Simulation summary

orthorhombic CaY<sub>3</sub>Al<sub>2</sub> (No. 51)
functional: r2SCAN
total spin moment: 0.00 μB/formula unit

Hf2S (P63/mmc)
functional: r2SCAN+rVV10
net magnetic moment: 0.00 μB per formula unit

orthorhombic Sc<sub>5</sub>Ge<sub>4</sub> (No. 62)
functional: r2SCAN+rVV10
total spin moment per formula unit: 0.00 μB

ZnGa5O8 (F-43m)
functional: r2SCAN
total spin moment: 0.00 μB per formula unit

Cl2O4 (P21)
functional: rev-vdW-DF2
magnetic moment per formula unit: 0.00 μB

monoclinic Fe<sub>2</sub>Co<sub>3</sub>Ni<sub>4</sub> (No. 12)
functional: r2SCAN
magnetic moment: 13.95 μB per formula unit

K2ThNpTe4 (P2/m)
functional: r2SCAN+rVV10
total spin moment: 0.00 μB per formula unit

NbMn4P2 (P42/mnm)
functional: r2SCAN
total magnetic moment: 0.00 μB/formula unit

ilmenite NiTiO3 (R-3)
functional: revPBE
remark: in its own antiferromagnetic order
total spin moment: 0.00 μB per formula unit

MnPtCu2 (P4/mmm)
functional: PBEsol+SOC
total spin moment: 4.53 μB/formula unit

hexagonal Rb<sub>6</sub>Po<sub>2</sub>S (No. 189)
functional: r2SCAN+rVV10
total spin moment per formula unit: 0.00 μB

tetragonal MgCuGa<sub>2</sub> (No. 123)
functional: r2SCAN
total magnetic moment: 0.00 μB per formula unit

cubic CsRbMnH<sub>6</sub> (No. 216)
functional: PBEsol
remark: another spin order may be lower
magnetic moment: 3.00 μB/formula unit

D8m V<sub>5</sub>Si<sub>3</sub>
functional: HSE06+D3
total magnetic moment: 0.00 μB per formula unit

tetragonal ScUF<sub>8</sub> (No. 81)
functional: r2SCAN+U
remark: the magnetic order is undecided
total magnetic moment per formula unit: 1.0 μB

trigonal Ag<sub>2</sub>Pb<sub>2</sub>Ni<sub>3</sub>O<sub>6</sub> (No. 162)
functional: PBE+U
magnetic moment: 0.00 μB/formula unit